Formula & Space group & Theory & E_inv (r2SCAN, negative for inverted bands) [eV] \\
\hline
ThCuPO & P4/nmm & r2SCAN with spin-orbit coupling & -0.25 \\
lithium bismuth telluride (LiBiTe₂) & R-3m & r2SCAN with spin-orbit coupling & 0.39 \\
Sc₄Ge₂C & I4/mmm & r2SCAN with spin-orbit coupling & -1.22 \\
LiTlO2 & I41/amd & r2SCAN with spin-orbit coupling & 1.77 \\
PbPo & Fm-3m & r2SCAN with spin-orbit coupling & -0.46 \\